Calculated properties

Task: estimate the r2SCAN result for ZrFeAgO4 (Pnma).
Answer: total spin moment 0.00 μB/formula unit

Task: estimate the r2SCAN result for titanium monosulphide (TiS) (F-43m) (remark: another spin order may be lower).
Answer: total spin moment 1.18 μB/formula unit

Q: What does r2SCAN give for Au4Ti3C2 (P-3m1)?
A: The magnetic moment is 0.00 μB/formula unit.

Q: What does r2SCAN give for 6H-aluminium nitride (P63mc)?
A: The net moment is 0.00 μB/formula unit.

Task: estimate the r²SCAN+rVV10 result for CeNaTeS (R3m).
Answer: net moment 0.00 μB/formula unit

Task: estimate the r²SCAN+rVV10 result for Bi3Se2Br (Cmmm).
Answer: total spin moment per formula unit 0.00 μB

Q: What does r2SCAN give for Cr4Zn2CP (P-3m1) (remark: doubtful: it relaxed to a cell whose proportions differ from the given one's by over 8%; another spin order may be lower)?
A: The total spin moment per formula unit is 8.04 μB.

Q: What does r2SCAN give for LuAg2NaF8 (I422)?
A: The total magnetic moment is 0.00 μB per formula unit.

Q: What does optB88-vdW give for CoCdTe2 (R3m) (remark: not the ground state)?
A: The total spin moment per formula unit is 1.93 μB.

Q: What does r²SCAN+rVV10 give for Ni2Au2Se5 (R-3m)?
A: The magnetic moment is 0.00 μB/formula unit.

Q: What does rVV10 give for VMoSe4 (P-6m2)?
A: The net moment per formula unit is 0.94 μB.

Task: estimate the vdW-DF2 result for chromous sulfide (CrS) (P63/mmc) (remark: not the ground state).
Answer: net magnetic moment 3.46 μB per formula unit